[PBEsol] Zr6AgIn (Pm-3): minimum optical phonon frequency ω_min at the Γ point (imaginary modes negative) = 101.5 cm^-1, λ_e-ph = 0.464, 300 K electron mean free path = 5.160 nm